DFT results

According to r2SCAN, La2ONCl (space group C2/m) has an E_hull of 32 meV atom⁻¹, an E_coh of 6.04 eV per atom and a density of 5.18 g/cc.